KNa2TlI4 (P2/m) was studied in r²SCAN+rVV10, where its d_NN(Na–I) equals 3.23 angstrom, its d_NN(K–I) equals 3.47 angstrom and its d_NN(Tl–I) equals 3.47 angstrom.

Within DFT (PBEsol), Li2CdBr4 (P-42m) is found to have an orientationally averaged effective hole mass (harmonic average) of 1.044 m₀, a G_Hill of 5.45 GPa, an isotropic Young's modulus in the Voigt–Reuss–Hill (VRH) scheme of 14.40 GPa, an elastic stiffness c11 of 16.92 GPa and an elastic stiffness c12 of 9.93 GPa.

C6H9ClN2O2 (C2/c) was studied in r²SCAN+rVV10, where its hull distance equals 275 meV atom⁻¹, its cohesive energy per atom equals 4.49 eV/atom and its volumetric mass density equals 1.67 g/cm³.

Within DFT (r2SCAN), Ba2MgIn (Fm-3m) is found to have a reflectivity for light of wavelength 450 nm of 65 %, a reflectivity for light of wavelength 550 nm of 64 %, a reflectivity for light of wavelength 633 nm of 62 % and a reflectivity for light of wavelength 650 nm of 60 %.